Simulation summary

Calculations on LiTlTmCl5 (space group C2/c) with r2SCAN+rVV10 shifted to the HSE06 gap yield a refractive index (589 nm, 14° from c) of 1.78, a refractive index nb at 589 nm of 1.84 and a refractive index at 589 nm in a direction 35° from the a axis of 1.85. With r2SCAN meta-GGA, we obtain for La₂IrAl₃ (space group P6₃/mmc, #194) an ε′(633 nm) of 5.9 and an absorptive part ε2 of the complex permittivity for 633 nm light of 32. Calculations on CoAl(110) on C(001) (diamond structure) with r2SCAN+rVV10 with HSE06 band edges yield an n-SBH of 4.34 eV. Calculations on CsTlCeBr₆ (space group P3̄1c, #163) with HSE06 hybrid DFT yield a computed band gap Eg of 2.23 eV. With OFR2, we obtain for Ta3Ni (space group Pm-3n) (remark: doubtful: the average over energy may be far from the value at the Fermi level itself, and can even change the other way) a N(E) within ~0.2 eV of EF of 0.957 states/eV per atom. Calculations on Rh₂CuSb (space group I4/mmm, #139) with r2SCAN meta-GGA yield a ħω_p of 5.95 eV, a root-mean-square Fermi velocity of 7.84 ×10⁵ m/s, a ρλ of 11.3 ×10⁻¹⁶ Ω m², a smallest principal plasma frequency of 5.11 eV, a plasma frequency along the direction where it is highest of 7.34 eV and a ρλ along the most favorable axis of 7.47 ×10⁻¹⁶ Ω m². With r2SCAN meta-GGA, we obtain for TmCuW2O8 (space group P2/c) an electric field gradient Vzz at W of 21.4 ×10²¹ V/m² and a (Vxx − Vyy)/Vzz at the W site of 0.82. With r2SCAN+rVV10, we obtain for Ca₃CeTh₂P₆ (space group C2/m, #12) a shortest Ce–P distance of 2.86 Å, a shortest Th–P distance of 2.89 Å and a shortest Ca–P distance of 2.97 Å. With r2SCAN meta-GGA, we obtain for Y₂RuAu (space group Fm3̄m, #225) a G-modulus of 35.3 GPa, a Young's modulus of elasticity of 95.4 GPa, a Poisson's ratio ν of 0.35, a calculated density of 9.32 g/cm^3, a bulk modulus of 108 GPa and a universal anisotropy factor AU of 0.13. With PBEsol+DMFT, we obtain for CrRh₃ (space group Pmmn, #59) a largest screened d-shell local moment in the paramagnetic phase of 0.604 μB, a largest instantaneous d-shell magnetic moment of 2.245 μB and a quasiparticle mass enhancement factor m*/mb of 1.349. With HSE06 hybrid DFT, we obtain for electrons in CsNdTe2 (space group R-3m) a thermopower at 900 K for a doping level of 1e+18 cm⁻³ of -665 μV/K, a thermopower at 900 K for a doping level of 1e+19 cm⁻³ of -467 μV/K, a thermopower at 900 K for a doping level of 1e+20 cm⁻³ of -273 μV/K and a thermopower at 900 K for a doping level of 1e+21 cm⁻³ of -108 μV/K. With DFT (PBEsol), we obtain for AlGeP (space group P3m1, #156) a lowest q = 0 optical phonon frequency ν_opt (minus sign if imaginary) of 68.20 cm^-1.